When Al2AgCuS2Se2 (space group P1, triclinic) is calculated with evGW0@r²SCAN, the theoretical VBM–CBM gap is 2.38 eV.
When the (100) surface of La2S3 (space group Pnma) (ending in S over S and LaS, from the bulk band edges) is calculated with HSE, the CBM depth below vacuum is 4.67 eV.
We ran r²SCAN on IrSr4Ba (space group C2/m, monoclinic) and found that its formation energy is -0.09 eV per atom.
We ran HSE on ZnMgLi2 (space group Fm-3m, cubic) and found that its lowest optical phonon frequency at Γ (imaginary shown as negative) is 134.1 cm⁻¹.